When BNiV (Pnma, orthorhombic) is calculated with Meep, on r2SCAN, the wire grid polarizer contrast ratio at 365 nm is 31.4 dB and the wire-grid transmittance T at λ = 365 nm is 66 %.